First-principles data

Formula  Symmetry  Theory  Result
Rb$_{2}$Tl$_{2}$Te$_{3}$  C2/m  r2SCAN+rVV10  interband ε2 (0.5 eV) 10; interband ε2 (0.75 eV) 8.7; interband ε2 (1 eV) 9.6; interband ε2 (1.25 eV) 13; interband ε2 (1.5 eV) 13; interband ε2 (2 eV) 3.8
Y$_{4}$RuZn$_{3}$  Pmmm  r2SCAN  interband ε2 (0.5 eV) 61; interband ε2 (0.75 eV) 31; interband ε2 (1 eV) 19; interband ε2 (1.25 eV) 15; interband ε2 (1.5 eV) 12; interband ε2 (2 eV) 17
GdAu  Pm-3m  r2SCAN  interband ε2 (0.5 eV) 27; interband ε2 (0.75 eV) 41; interband ε2 (1 eV) 42; interband ε2 (1.25 eV) 23; interband ε2 (1.5 eV) 15; interband ε2 (2 eV) 9.9
YSnSi  Cmcm  r2SCAN  interband ε2 (0.5 eV) 44; interband ε2 (0.75 eV) 30; interband ε2 (1 eV) 22; interband ε2 (1.25 eV) 21; interband ε2 (1.5 eV) 19; interband ε2 (2 eV) 17
AuNb2Se4  P3m1  r2SCAN+rVV10  interband ε2 (3 eV) 11; interband ε2 (5 eV) 13
Lu$_{3}$Mn$_{3}$Ga$_{2}$Si  P$\bar{6}$2m  r2SCAN  interband ε2 (3 eV) 11; interband ε2 (5 eV) 7.7
Ag$_{2}$PbPdBr$_{8}$  P2/m  r2SCAN+rVV10  interband ε2 (0.5 eV) 15; interband ε2 (0.75 eV) 13; interband ε2 (1 eV) 7.8; interband ε2 (1.25 eV) 13; interband ε2 (1.5 eV) 9.6; interband ε2 (2 eV) 5.0
Y$_{2}$Ru$_{3}$  Cmce  r2SCAN  interband ε2 (0.5 eV) 90; interband ε2 (0.75 eV) 52; interband ε2 (1 eV) 42; interband ε2 (1.25 eV) 33; interband ε2 (1.5 eV) 28; interband ε2 (2 eV) 24
BaCaMg$_{2}$Ag$_{4}$  R$\bar{3}$m  r2SCAN  interband ε2 (0.5 eV) 66; interband ε2 (0.75 eV) 36; interband ε2 (1 eV) 28; interband ε2 (1.25 eV) 18; interband ε2 (1.5 eV) 11; interband ε2 (2 eV) 6.0
Sc$_{2}$NiPt  Amm2  r2SCAN  interband ε2 (3 eV) 12; interband ε2 (5 eV) 9.9
NdPdGe$_{2}$  Cmcm  r2SCAN  interband ε2 (0.5 eV) 45; interband ε2 (0.75 eV) 42; interband ε2 (1 eV) 33; interband ε2 (1.25 eV) 26; interband ε2 (1.5 eV) 16; interband ε2 (2 eV) 17
La2ScPd4Si3  P-4m2  r2SCAN  interband ε2 (3 eV) 8.3; interband ε2 (5 eV) 8.4